Simulation summary

r²SCAN+rVV10 run on Hg4CdS5 (space group P3m1) finished: unit-cell volume = 510.0 Å³, number of formula units Z = 2, volume per atom = 25.50 Å³
r²SCAN+rVV10 run on monoclinic HfCCl (space group C2/m, monoclinic) finished: unit cell volume (Z = 4) = 205.3 Å³
DFT-r2SCAN run on triclinic AgFeF₅ (space group P1̄, triclinic) finished: unit cell volume = 187.5 Å³, number of atoms in the cell = 14
vdW-DF2 run on rhombohedral Ti₅Si (space group R32, rhombohedral) finished: volume of the unit cell (hexagonal axes, 18 atoms) = 307.1 Å³
DFT-r2SCAN run on monoclinic LaBiO₄ (space group P2₁/c, monoclinic) finished: volume of the unit cell = 176.0 Å³, number of atoms in the cell = 12
DFT-PBEsol run on Cu (space group Fm-3m) finished: cell volume V (4 atoms) = 45.44 Å³
DFT-r2SCAN run on cubic Cu₇Si (space group Fm3̄m, cubic) finished: cell volume V = 368.0 Å³, number of atoms in the cell = 32
PET-OMat-S (machine-learned potential) run on monoclinic YCuSTe (space group P2₁/c, monoclinic) finished: volume of the conventional unit cell (Z = 4) = 351.4 Å³, volume per atom = 21.96 Å³
DFT-PBEsol run on cubic VRuAgZn (space group F4̄3m, cubic) finished: volume of the unit cell = 224.8 Å³, number of formula units Z = 4
r²SCAN+rVV10 run on Cr3O2F4 (space group P41212) finished: cell volume V (36 atoms) = 395.6 Å³
r²SCAN+rVV10 run on triclinic KTl₂TaBr₈ (space group P1̄, triclinic) finished: volume of the unit cell (Z = 1) = 407.4 Å³
DFT-r2SCAN run on tetragonal Sc₅PdIn₄ (space group P4/mmm, tetragonal) finished: volume of the conventional unit cell = 215.0 Å³, number of formula units Z = 1
PET-OMat-S+D3(BJ) (machine-learned potential) run on monoclinic MgV₂Cl₆ (space group C2/m, monoclinic) (remark: not the ground state) finished: volume of the conventional unit cell = 381.5 Å³, number of atoms in the cell = 18
DFT-PBEsol run on tetragonal ZnSc₂Zr (space group P4/mmm, tetragonal) finished: cell volume = 81.35 Å³, number of formula units Z = 1
DFT-r2SCAN run on AlPO4 (space group I-4) finished: volume of the conventional unit cell (12 atoms) = 184.4 Å³, volume per atom = 15.37 Å³
rev-vdW-DF2 run on orthorhombic nitryl hexafluoroantimonate (space group Cmmm, orthorhombic) finished: volume of the unit cell = 281.2 Å³, number of atoms in the cell = 20
DFT-r2SCAN run on La2Au4GaAl3 (space group P-4m2) finished: conventional cell volume = 208.0 Å³, number of atoms in the cell = 10
r²SCAN+rVV10 run on tetragonal Rb₂K₂PdH₄ (space group I4/mmm, tetragonal) finished: unit cell volume (Z = 2) = 409.3 Å³, volume per atom = 22.74 Å³
DFT (LDA) run on tetragonal Ag₈Ga (space group I4/mmm, tetragonal) finished: cell volume V = 288.7 Å³, number of formula units Z = 2
DFT-r2SCAN run on orthorhombic Cs₃OsO₅ (space group Cmcm, orthorhombic) finished: unit-cell volume (36 atoms) = 776.2 Å³
DFT (LDA) run on rhombohedral TiAlO₃ (space group R3c, rhombohedral) finished: cell volume V (hexagonal axes, 30 atoms) = 277.7 Å³
DFT-PBEsol run on GaAl2P2As (space group Cm) finished: volume of the conventional unit cell (Z = 4) = 506.9 Å³
DFT-r2SCAN run on orthorhombic Ta₆VFe₅ (space group Cmmm, orthorhombic) finished: unit-cell volume = 349.4 Å³, number of formula units Z = 2
rev-vdW-DF2 run on tetragonal lithium tetrahydridoborate (space group P4₂/mnm, tetragonal) finished: unit cell volume = 191.5 Å³, number of formula units Z = 4, volume per atom = 7.980 Å³
DFT-PBE run on hexagonal disodium peroxide (space group P6̄2m, hexagonal) finished: unit cell volume (12 atoms) = 153.9 Å³
r²SCAN+D3(BJ) run on monoclinic Ni₂CuS₆ (space group C2/m, monoclinic) finished: unit-cell volume = 287.3 Å³, number of formula units Z = 2
DFT-r2SCAN run on ZnPbAsSb (space group I212121) finished: unit cell volume = 476.0 Å³, number of atoms in the cell = 16, volume per atom = 29.75 Å³
DFT-r2SCAN run on cubic FeRuAl₂ (space group Fm3̄m, cubic) finished: conventional cell volume (16 atoms) = 206.1 Å³
DFT-r2SCAN run on orthorhombic Zr₄AgAu₃Zn₄ (space group Imm2, orthorhombic) finished: conventional cell volume = 424.5 Å³, number of atoms in the cell = 24
DFT-r2SCAN run on tetragonal lanthanum oxide chloride finished: unit cell volume = 117.9 Å³, number of atoms in the cell = 6, volume per atom = 19.64 Å³
DFT-PBE run on TiTaNbN3 (space group C2) finished: conventional cell volume (Z = 2) = 124.8 Å³, volume per atom = 10.40 Å³
DFT-r2SCAN run on baddeleyite-type hafnium(IV) oxide finished: unit cell volume (12 atoms) = 136.5 Å³